Crystal	Symmetry	Functional	Remark	Result
cotunnite (lead(II) chloride)	Pnma	r2SCAN	-	cell volume V (Z = 4) 320.5 Å³
Sb2 Zn1	Pna2<sub>1</sub>	LDA	-	cell volume V 357.9 Å³; number of formula units Z 4
boron nitride	F-43m	r²SCAN+D3(BJ)	-	cell volume V 46.85 Å³; number of atoms in the cell 8; volume per atom 5.856 Å³
Cd2 Ni3 O8	C2/m	r²SCAN+U	-	cell volume V 279.5 Å³; number of formula units Z 2
Pd1 Ru1 Ti2	Fm-3m	r²SCAN+rVV10	-	cell volume V 238.1 Å³; number of atoms in the cell 16
Ni3 Sb1 Sn2	Cmcm	PET-OMat-S (machine-learned potential)	-	cell volume V 417.2 Å³; number of formula units Z 4; volume per atom 17.38 Å³
Sc6AsN5	P31m	LDA	doubtful: it relaxed to a cell whose proportions differ from the given one's by over 8%	cell volume V 178.6 Å³; number of atoms in the cell 12
Ta5 V2	R-3m	PET-OMat-S (machine-learned potential)	-	cell volume V (hexagonal axes) 356.7 Å³; number of formula units Z 3
Cu4 Pb2 Zr3	P-62m	optB88-vdW	-	cell volume V 167.7 Å³; number of atoms in the cell 9
Co1 Ga5 Zr1	P4/mmm	PET-OMat-S (machine-learned potential)	-	cell volume V (7 atoms) 114.6 Å³
Ba1 Cd2 Cu1 O4	Amm2	MACE-MPA-0 (machine-learned potential)	-	cell volume V 292.8 Å³; number of atoms in the cell 16
B2 Fe1 Ni1	Amm2	PBEsol	-	cell volume V 61.96 Å³; number of atoms in the cell 8
Ag2 Mg1 Pd3	P-3m1	PBEsol	-	cell volume V 93.12 Å³; number of atoms in the cell 6
Al2 Ga1 P3	P3m1	PBEsol	-	cell volume V 122.1 Å³; number of atoms in the cell 6
Au1 Mg2 N1	R3m	PBEsol	-	cell volume V (hexagonal axes) 170.4 Å³; number of formula units Z 3
WMo2Ru2	I4mm	r2SCAN	-	cell volume V (Z = 2) 152.3 Å³
Cs1 I2 Tl1	P-3m1	PBE	-	cell volume V (Z = 1) 210.0 Å³
As3 Cd4 K1	P4/mmm	r2SCAN	-	cell volume V (8 atoms) 212.6 Å³
B1 H1 S1	Cc	r2SCAN	-	cell volume V (24 atoms) 270.2 Å³
Ta7Cr6	R-3m	PBEsol	-	cell volume V (hexagonal axes) 579.4 Å³; number of formula units Z 3; volume per atom 14.86 Å³
Br1 Cl1 H2 O2 Pb2	P3m1	r2SCAN	-	cell volume V 156.3 Å³; number of formula units Z 1; volume per atom 19.53 Å³
tetragonal rhenium dioxide	-	r2SCAN	-	cell volume V 64.86 Å³; number of formula units Z 2
F1 Mo1 O2	P4/mmm	r²SCAN+rVV10	-	cell volume V (Z = 1) 57.12 Å³; volume per atom 14.28 Å³
C4 Si3 Zr1	P-4m2	r2SCAN	-	cell volume V 93.97 Å³; number of formula units Z 1; volume per atom 11.75 Å³
CaHf2Ir2	I4/mmm	r²SCAN+SOC	-	cell volume V 218.9 Å³; number of formula units Z 2; volume per atom 21.89 Å³
C1 Si2 Ti6	P-62m	LDA	-	cell volume V 121.1 Å³; number of atoms in the cell 9
Au1 Bi1 Mg2 Pd4	R-3m	PBEsol	-	cell volume V (hexagonal axes) 401.7 Å³; number of formula units Z 3
As2 Ga1 In2 Sb1	Imm2	PET-OMat-S (machine-learned potential)	-	cell volume V 356.2 Å³; number of atoms in the cell 12
K1 S1 Tl1	P3m1	r2SCAN	-	cell volume V (3 atoms) 96.07 Å³
Ca1 Ge2 Pt2 Si4 Sr1	Amm2	MACE-MPA-0 (machine-learned potential)	-	cell volume V 382.3 Å³; number of formula units Z 2
Cd7HgSe8	Cm	SevenNet-0 (machine-learned potential)	-	cell volume V 963.5 Å³; number of formula units Z 2
Fe1 Sb2 Y6	P-62m	r²SCAN+rVV10	-	cell volume V 244.8 Å³; number of formula units Z 1